Simulation summary

Nd3MnAlS7 in P63, at 600 kelvin by DFT-r2SCAN -> a-axis lattice thermal conductivity of a single 100 nm grain 0.78 W m⁻¹ K⁻¹, single-grain lattice thermal conductivity κl (b axis, 100 nm grain) 0.78 W m⁻¹ K⁻¹, intragrain lattice thermal conductivity along c for a grain size of 100 nm 1.1 W m⁻¹ K⁻¹